Task: estimate the r²SCAN+rVV10 with HSE06 band edges result for the Sm_Sr defect in Sr3Te2S in No. 139 (Wyckoff 4e, fractional coordinates (0, 0, 0.34), defect formation energy minimized over allowed chemical potentials) (remark: further charges may be stable).
Answer: defect formation energy of the +1 charge state for E_F at the valence band edge -1.56 eV and defect formation energy of the 0 charge state for E_F at the valence band edge 0.92 eV

Q: What does r²SCAN with HSE06 band edges give for the F_O defect in orthorhombic antimony trioxide in No. 56 (growth environment most conducive to this defect, lattice site 4c (0.25, 0.25, 0.52))?
A: The defect formation energy of the +1 charge state for E_F at the valence band edge is -1.71 eV and the defect formation energy of the -1 charge state for E_F at the valence band edge is 3.38 eV.

Task: estimate the r²SCAN+rVV10 with HSE06 band edges result for the Zn_i defect in SrZn2Sb2 in No. 164 (growth conditions giving the lowest defect formation energy) (remark: further charges may be stable).
Answer: defect formation energy of the +2 charge state for E_F at the valence band edge 2.02 eV, defect formation energy of the +1 charge state for E_F at the valence band edge 1.52 eV and defect formation energy of the 0 charge state for E_F at the valence band edge 1.63 eV

Task: estimate the r²SCAN with HSE06 band edges result for the Te_Sn defect in SnTe3O8 in No. 206 (growth conditions giving the lowest defect formation energy) (remark: further charges may be stable).
Answer: defect formation energy of the +2 charge state for E_F at the valence band edge -3.95 eV

Task: estimate the r²SCAN with HSE06 band edges result for the Cl_O defect in praseodymium indate perovskite (growth environment most conducive to this defect, lattice site 4c (0.45, 0.25, 0.62)).
Answer: defect formation energy of the +1 charge state for E_F at the valence band edge -0.41 eV and defect formation energy of the 0 charge state for E_F at the valence band edge 3.78 eV

Task: estimate the r²SCAN with HSE06 band edges result for O vacancy in SrSeO4 in P21/c (site 4e at 0.41 0.22 0.12, in equilibrium with the phases into which the crystal would decompose) (remark: further charges may be stable).
Answer: defect formation energy of the +2 charge state for E_F at the valence band edge -2.87 eV, defect formation energy of the +1 charge state for E_F at the valence band edge -1.35 eV and defect formation energy of the 0 charge state for E_F at the valence band edge 0.21 eV

Q: What does r²SCAN+rVV10 with HSE06 band edges give for the V_S defect in BiIn2GaS6 in No. 11 (Wyckoff 2e, fractional coordinates (0.01, 0.25, 0.78), defect formation energy minimized over allowed chemical potentials) (remark: further charges may be stable)?
A: The defect formation energy of the +2 charge state for E_F at the valence band edge is -1.57 eV, the defect formation energy of the +1 charge state for E_F at the valence band edge is 0.05 eV, the defect formation energy of the 0 charge state for E_F at the valence band edge is 1.29 eV, the defect formation energy of the -1 charge state for E_F at the valence band edge is 3.46 eV and the defect formation energy of the -2 charge state for E_F at the valence band edge is 5.53 eV.

Q: What does r²SCAN with HSE06 band edges give for C on O's site in 2H-BaNiO3 in P63/mmc (in the growth that favours it most)?
A: The defect formation energy of the +2 charge state for E_F at the valence band edge is 4.47 eV and the defect formation energy of the +1 charge state for E_F at the valence band edge is 3.49 eV.

Task: estimate the r²SCAN+rVV10 with HSE06 band edges result for the Si_Al defect in AgAlTeSe in No. 24 (growth conditions giving the lowest defect formation energy).
Answer: defect formation energy of the +1 charge state for E_F at the valence band edge -0.40 eV, defect formation energy of the 0 charge state for E_F at the valence band edge 1.42 eV and defect formation energy of the -1 charge state for E_F at the valence band edge 3.02 eV

Q: What does r²SCAN+rVV10 with HSE06 band edges give for the V_Mg defect in trigonal magnesium antimonide (under growth conditions most conducive to the defect, on the 1a site at (0, 0, 0))?
A: The defect formation energy of the 0 charge state for E_F at the valence band edge is 1.03 eV, the defect formation energy of the -1 charge state for E_F at the valence band edge is 1.04 eV and the defect formation energy of the -2 charge state for E_F at the valence band edge is 1.06 eV.

Q: What does r²SCAN with HSE06 band edges give for C on O's site in AgIr(SO4)2 in C2/m (site 8j at 0.02 0.26 0.29, in the growth that favours it most)?
A: The defect formation energy of the +1 charge state for E_F at the valence band edge is 3.76 eV, the defect formation energy of the 0 charge state for E_F at the valence band edge is 4.54 eV and the defect formation energy of the -1 charge state for E_F at the valence band edge is 6.80 eV.

Task: estimate the r²SCAN+rVV10 with HSE06 band edges result for the In_Na defect in NaInSnS4 in No. 82 (growth conditions giving the lowest defect formation energy) (remark: further charges may be stable).
Answer: defect formation energy of the +2 charge state for E_F at the valence band edge -2.23 eV, defect formation energy of the +1 charge state for E_F at the valence band edge -0.65 eV and defect formation energy of the 0 charge state for E_F at the valence band edge 1.13 eV

Q: What does r²SCAN+rVV10 with HSE06 band edges give for the Na_Nd defect in Na3NdSc2Te6 in No. 12 (growth conditions giving the lowest defect formation energy) (remark: further charges may be stable)?
A: The defect formation energy of the -1 charge state for E_F at the valence band edge is 1.19 eV and the defect formation energy of the -2 charge state for E_F at the valence band edge is 1.34 eV.

Task: estimate the r²SCAN with HSE06 band edges result for the V_Ga defect in ordered Ga0.5Al0.5P in No. 160 (growth conditions giving the lowest defect formation energy) (remark: further charges may be stable).
Answer: defect formation energy of the +3 charge state for E_F at the valence band edge 1.99 eV, defect formation energy of the +2 charge state for E_F at the valence band edge 2.09 eV, defect formation energy of the +1 charge state for E_F at the valence band edge 2.44 eV, defect formation energy of the 0 charge state for E_F at the valence band edge 3.88 eV, defect formation energy of the -1 charge state for E_F at the valence band edge 4.56 eV and defect formation energy of the -2 charge state for E_F at the valence band edge 5.81 eV

Q: What does r²SCAN+rVV10 with HSE06 band edges give for the Ni_i defect in gallium antimonide-I (growth conditions giving the lowest defect formation energy) (remark: further charges may be stable)?
A: The defect formation energy of the +3 charge state for E_F at the valence band edge is 2.71 eV, the defect formation energy of the +2 charge state for E_F at the valence band edge is 2.50 eV, the defect formation energy of the +1 charge state for E_F at the valence band edge is 1.95 eV and the defect formation energy of the 0 charge state for E_F at the valence band edge is 1.88 eV.

Q: What does r²SCAN+rVV10 with HSE06 band edges give for Mg on Cd's site in Mg3CdTe4 in P-4m2 (in the growth that favours it most)?
A: The defect formation energy of the +2 charge state for E_F at the valence band edge is 0.70 eV and the defect formation energy of the 0 charge state for E_F at the valence band edge is -0.03 eV.